Computed values

Lu3B5O12 in Pmna, No. 53, Lu self-interstitial, in the growth environment that most promotes this defect by r2SCAN with HSE06 band edges → E_f(q = +3, EF = E_VBM) -6.07 eV, E_f(q = +2, EF = E_VBM) -1.39 eV, E_f(q = +1, EF = E_VBM) 3.95 eV, E_f(q = 0, EF = E_VBM) 9.74 eV, E_f(q = -1, EF = E_VBM) 16.48 eV, E_f(q = -2, EF = E_VBM) 23.61 eV
Ba2MgBi2 in Cmc21, Mg vacancy, in the growth that favours it most by r2SCAN+rVV10 with HSE06 band edges (remark: further charges may be stable) → E_f(q = -1, EF = E_VBM) 1.85 eV, E_f(q = -2, EF = E_VBM) 2.01 eV
HfScCuSe4 in Imma, No. 74, substitutional Mg impurity at the Sc site, in the growth environment that most promotes this defect by r2SCAN with HSE06 band edges → E_f(q = 0, EF = E_VBM) 0.69 eV, E_f(q = -1, EF = E_VBM) 0.70 eV
Al2Cu2Te3Se in C2, No. 5, substitutional Mg impurity at the Al site, in the growth environment that most promotes this defect by r2SCAN+rVV10 with HSE06 band edges → E_f(q = 0, EF = E_VBM) 1.19 eV, E_f(q = -1, EF = E_VBM) 1.25 eV
BaSr2AlO4F in I4/mcm, Sr vacancy, in the growth that favours it most by r2SCAN with HSE06 band edges (remark: further charges may be stable) → E_f(q = -1, EF = E_VBM) 3.67 eV, E_f(q = -2, EF = E_VBM) 5.29 eV
zincblende cadmium sulfide, substitutional In impurity at the Cd site, in the growth environment that most promotes this defect by r2SCAN with HSE06 band edges (remark: further charges may be stable) → E_f(q = +1, EF = E_VBM) -1.72 eV, E_f(q = 0, EF = E_VBM) 0.36 eV
GeSeS in P21/c, interstitial H, in the growth that favours it most by r2SCAN+rVV10 with HSE06 band edges (remark: further charges may be stable) → E_f(q = +1, EF = E_VBM) 0.04 eV, E_f(q = 0, EF = E_VBM) 1.83 eV, E_f(q = -1, EF = E_VBM) 3.55 eV
Nb2Ba4O9 in P6_3/m, No. 176, Ba vacancy, defect at 4f (1/3, 2/3, 0.14), optimal synthesis conditions for its formation by r2SCAN with HSE06 band edges (remark: further charges may be stable) → E_f(q = +2, EF = E_VBM) 0.93 eV, E_f(q = +1, EF = E_VBM) 1.94 eV, E_f(q = 0, EF = E_VBM) 2.83 eV, E_f(q = -1, EF = E_VBM) 4.50 eV, E_f(q = -2, EF = E_VBM) 5.83 eV
Pd3Ta2Se8 in Pbam, No. 55, Se vacancy, 4h site at (0.07, 0.38, 0.5), under the most favorable growth conditions for the defect by r2SCAN with HSE06 band edges (remark: further charges may be stable) → E_f(q = +2, EF = E_VBM) 1.49 eV, E_f(q = +1, EF = E_VBM) 1.00 eV, E_f(q = 0, EF = E_VBM) 1.33 eV
Sn2PtRuTa2 in I-42d, No. 122, H at an interstitial site, in the growth environment that most promotes this defect by r2SCAN with HSE06 band edges → E_f(q = +1, EF = E_VBM) 0.36 eV, E_f(q = -1, EF = E_VBM) 2.86 eV
Hg2GeO4 in Fddd, N on O's site, in equilibrium with the phases into which the crystal would decompose by r2SCAN+rVV10 with HSE06 band edges → E_f(q = 0, EF = E_VBM) 4.20 eV, E_f(q = -1, EF = E_VBM) 5.92 eV
Ca5MgTe6 in C2/m, Nd on Ca's site, site 4g at 0 0.33 0, in the growth that favours it most by r2SCAN+rVV10 with HSE06 band edges → E_f(q = +1, EF = E_VBM) -1.54 eV, E_f(q = 0, EF = E_VBM) 0.62 eV, E_f(q = -1, EF = E_VBM) 3.08 eV
AlInN2 in Pmc2_1, No. 26, substitutional Mn impurity at the In site, host decomposition products as atomic reservoirs by r2SCAN with HSE06 band edges → E_f(q = -1, EF = E_VBM) 2.98 eV
GaAgSiS4 in I-4, No. 82, substitutional Sr impurity at the Ag site, in the growth environment that most promotes this defect by r2SCAN with HSE06 band edges (remark: further charges may be stable) → E_f(q = +1, EF = E_VBM) -0.16 eV, E_f(q = -1, EF = E_VBM) 5.67 eV, E_f(q = -2, EF = E_VBM) 8.96 eV, E_f(q = -3, EF = E_VBM) 12.15 eV
15R-zinc sulfide, H at an interstitial site, in the growth environment that most promotes this defect by r2SCAN with HSE06 band edges → E_f(q = +1, EF = E_VBM) 0.45 eV, E_f(q = 0, EF = E_VBM) 3.00 eV, E_f(q = -1, EF = E_VBM) 4.71 eV
ScCuBaTe2Se in Cmcm, No. 63, Sc vacancy, in the growth environment that most promotes this defect by r2SCAN+rVV10 with HSE06 band edges (remark: further charges may be stable) → E_f(q = +1, EF = E_VBM) 2.26 eV, E_f(q = -1, EF = E_VBM) 2.48 eV, E_f(q = -3, EF = E_VBM) 3.01 eV